Simulation summary

IrPt3Ni4Si8 (Pm) by PBEsol -> volume of the unit cell (Z = 1) 213.5 Å³